Simulation summary

With DFT-r2SCAN, we obtain for Ni2AuAl [P4/mmm] a Fermi-level DOS including spin-orbit effects of 0.51 per eV per atom. Calculations on Heusler Au2CuAl with DFT-r2SCAN (remark: metallic, and in good metals electrons carry most of the heat) yield a Pugh's ductility index (B/G) of 5.28, a speed of sound (longitudinal) of 3.81 km s⁻¹, a transverse sound velocity of 1.48 km s⁻¹, a Debye sound velocity v_D of 1.68 km s⁻¹, a Debye temp. of 202 K and a minimum lattice thermal conductivity of 0.62 W/(m K). Calculations on BaNi2Sn [Pmmn] with DFT-r2SCAN yield an elastic stiffness constant C11 of 137 GPa, an elastic stiffness constant C12 of 38.6 GPa, an elastic stiffness constant C13 of 34.2 GPa, an elastic stiffness constant C22 of 92.6 GPa, an elastic stiffness constant C23 of 39.3 GPa and an elastic stiffness constant C33 of 74.0 GPa. Calculations on the InSb(110)/SrF2(110) interface with r2SCAN+rVV10 with HSE06 band edges yield a valence band lineup (InSb measured from SrF2) of 5.10 eV. With r2SCAN+U, we obtain for Sr4CuMn2O9 [P1] a convex hull distance ΔE_hull of 0.0 meV atom⁻¹ and a ρ of 5.33 g/cm^3. Calculations on LaInOSe2 [P4/nmm] with r2SCAN + spin-orbit coupling (remark: The undoped crystal's own electrons and holes change the coefficient by 10 μV/K or more up to 10¹⁸ per cm³ at 900 K, and the second set's often at heavier doping and lower temperature too. Those values hang on the gap, and on giving electrons and holes the same relaxation time. r2SCAN usually makes a gap too narrow. HSE06 gives these bands a gap of 1.59 eV) yield an undoped electrical conductivity over relaxation time along the a axis at 600 K of 0.00024 ×10¹⁸ per Ω m s, an undoped electrical conductivity over relaxation time along the a axis at 900 K of 0.013 ×10¹⁸ per Ω m s, an intrinsic c-axis conductivity per unit relaxation time (σ_c/τ) at T = 600 K of 1.6e-05 ×10¹⁸ per Ω m s and an intrinsic c-axis conductivity per unit relaxation time (σ_c/τ) at T = 900 K of 0.00076 ×10¹⁸ per Ω m s. With r2SCAN+U, we obtain for BaTm2NiO5 [Immm] (remark: 4f levels left out) a convex hull distance ΔE_hull of 17 meV atom⁻¹, a ρ of 8.58 g/cm^3 and a net magnetic moment excluding 4f moments of 0.00 μB per formula unit. Calculations on Rh3Cu2Ag2 [Cmcm] with PBEsol+DMFT yield a highest long-lived on-site d-electron moment in the paramagnetic (PM) phase of 0.277 Bohr magnetons, a max. instantaneous d moment of 1.275 Bohr magnetons and a quasiparticle mass enhancement of 1.274. Calculations on Cu3InTe4 [I-42m] with DFT-r2SCAN yield a ρ of 6.17 g/cm^3, an energy relative to competing phases of 9 meV atom⁻¹, a cohesive energy of the solid of 3.11 eV atom⁻¹ and a N(E_F) of 0.61 per eV per atom. With DFT-r2SCAN, we obtain for BaMgZn2Ga2 [P-3m1] a density of electronic states at ε_F of 0.42 per eV per atom. Calculations on mobile holes (h⁺) in Ba2Ti7O16 [R-3] with r2SCAN + spin-orbit coupling yield a (S²σ/τ)_max at room temperature of 22 ×10¹⁰ W/(m K² s), a (S²σ/τ)_max at T = 600 K of 27 ×10¹⁰ W/(m K² s) and a (S²σ/τ)_max at T = 900 K of 28 ×10¹⁰ W/(m K² s). With DFT-r2SCAN, we obtain for Sr2CuAu4Al3 [P-4m2] a L* value of 87, a colour parameter a* of 0.00, a CIELAB b* (+ yellow, − blue) of 7 and a colour coordinate C* (CIELAB) of 7. Calculations on Sr2RhAg [P4/mmm] with PBEsol+SOC (remark: doubtful) yield a density of electronic states g(E) within roughly 0.2 eV on either side of the Fermi level of 0.281 states/eV per atom. With r2SCAN+rVV10, we obtain for R-3m BaNiF6(11-20) on R3m InSe(0001) a work of separation (WoS) of 0.27 J/m2, a shortest film–substrate distance of 2.73 Å and an interface dipole of 1.35 eV. With DFT-r2SCAN, we obtain for Ni2Pd4P3 [Amm2] a density of electronic states at ε_F of 0.54 per eV per atom. Calculations on CaLaMg2Ge2 [P-3m1] with DFT-r2SCAN yield a density of electronic states at ε_F of 0.33 per eV per atom.